DFT results

Co2 Cu1 Ni2(10-10) slab (P-3m1), 6.4 Å thick film
functional: PBEsol+DMFT
linear specific heat coefficient γ: 92.25 mJ/(mol K²)

Ca3 Cu1 O6 Rh1 (C2/c)
functional: r2SCAN
CV at 50 K: 28 J/(mol K)
CV at 100 K: 94 J/(mol K)
CV at 200 K: 182 J/(mol K)
CV at 298 K: 222 J/(mol K)
CV at 600 K: 258 J/(mol K)
CV at 1000 K: 268 J/(mol K)

Bi2 In1 S4 (Pbam)
functional: r²SCAN+rVV10
formation energy relative to the convex hull: 115 meV atom⁻¹
cohesive energy (E_coh): 3.30 eV per atom
Fermi-level density of states: 0.41 per eV per atom
Sommerfeld parameter γ from the bare DOS at EF: 6.86 mJ/(mol K²)
D_calc: 6.51 g/cm³
formation energy per atom including spin-orbit coupling: -0.393 eV per atom

As1 O1 Ru1 Y1 (P4/nmm)
functional: r2SCAN
formation energy relative to the convex hull: 0.0 meV atom⁻¹
cohesive energy (E_coh): 6.09 eV per atom
Fermi-level density of states: 0.23 per eV per atom
Sommerfeld parameter γ from the bare DOS at EF: 2.20 mJ/(mol K²)
D_calc: 7.14 g/cm³

75HfO2–25MgO glass (mol%)
functional: r²SCAN+rVV10
remark: a learned potential made the glass
vibrational entropy at 300 K: 2.37 k_B per atom
zero-point energy (ZPE): 68.3 meV atom⁻¹

CaRh2CuB (P4/mmm)
functional: r2SCAN
formation energy relative to the convex hull: 100 meV atom⁻¹
cohesive energy (E_coh): 5.03 eV per atom
Fermi-level density of states: 0.17 per eV per atom
Sommerfeld parameter γ from the bare DOS at EF: 2.00 mJ/(mol K²)
D_calc: 7.52 g/cm³

zinc-blende BeS
functional: r2SCAN
CV at 50 K: 2.2 J/(mol K)
CV at 100 K: 10.6 J/(mol K)
CV at 200 K: 26.6 J/(mol K)
CV at 298 K: 36.0 J/(mol K)
CV at 600 K: 45.6 J/(mol K)
CV at 1000 K: 48.2 J/(mol K)
experiment: heat capacity = 34 J/(mol K) (298 K)

Cu4 Mo1 (I4/mmm)
functional: r2SCAN
formation energy relative to the convex hull: 106 meV atom⁻¹
cohesive energy (E_coh): 4.14 eV per atom
Fermi-level density of states: 0.38 per eV per atom
Sommerfeld parameter γ from the bare DOS at EF: 4.55 mJ/(mol K²)
D_calc: 9.45 g/cm³

Ba3 Sr1 Zn8 (P3m1)
functional: r2SCAN
formation energy relative to the convex hull: 52 meV atom⁻¹
cohesive energy (E_coh): 1.82 eV per atom
Fermi-level density of states: 0.53 per eV per atom
Sommerfeld parameter γ from the bare DOS at EF: 15.0 mJ/(mol K²)
D_calc: 5.81 g/cm³

Ge3 Ir4 Mn1 Sr2 (P-4m2)
functional: r2SCAN
formation energy relative to the convex hull: 22 meV atom⁻¹
cohesive energy (E_coh): 5.34 eV per atom
Fermi-level density of states: 0.34 per eV per atom
Sommerfeld parameter γ from the bare DOS at EF: 8.0 mJ/(mol K²)
D_calc: 10.79 g/cm³
formation energy per atom including spin-orbit coupling: -0.619 eV per atom

Mo1 Ta6 W3 (Amm2)
functional: PBEsol+DMFT
linear specific heat coefficient γ: 20.80 mJ/(mol K²)

Ti3 Zn4 (R-3)
functional: r2SCAN
formation energy relative to the convex hull: 84 meV atom⁻¹
cohesive energy (E_coh): 3.04 eV per atom
Fermi-level density of states: 0.56 per eV per atom
Sommerfeld parameter γ from the bare DOS at EF: 9.24 mJ/(mol K²)
D_calc: 6.38 g/cm³

Hf2 Mn1 Nb1 (P4/mmm)
functional: r2SCAN
formation energy relative to the convex hull: 108 meV atom⁻¹
cohesive energy (E_coh): 5.56 eV per atom
Fermi-level density of states: 1.12 per eV per atom
Sommerfeld parameter γ from the bare DOS at EF: 10.56 mJ/(mol K²)
D_calc: 10.96 g/cm³
formation energy per atom including spin-orbit coupling: 0.030 eV per atom

Pa2Se4Cl (Ima2)
functional: r²SCAN+rVV10
formation energy relative to the convex hull: 39 meV atom⁻¹
cohesive energy (E_coh): 5.34 eV per atom
Fermi-level density of states: 0.25 per eV per atom
Sommerfeld parameter γ from the bare DOS at EF: 4.06 mJ/(mol K²)
D_calc: 6.89 g/cm³
formation energy per atom including spin-orbit coupling: -1.660 eV per atom

Al2 Ga1 Sc2 (Amm2)
functional: r2SCAN
formation energy relative to the convex hull: 38 meV atom⁻¹
cohesive energy (E_coh): 4.17 eV per atom
Fermi-level density of states: 0.54 per eV per atom
Sommerfeld parameter γ from the bare DOS at EF: 6.40 mJ/(mol K²)
D_calc: 3.86 g/cm³

Ge1 O8 Ti3 (C222)
functional: PBEsol
isotropically averaged linear thermal expansion coefficient (TEC) at 300 K: 4.020 ×10⁻⁶ K⁻¹
Grüneisen parameter at 300 K: 0.825
Cp (300 K): 220.8 J/(mol K)
entropy at 298.15 K: 195.2 J/(mol K)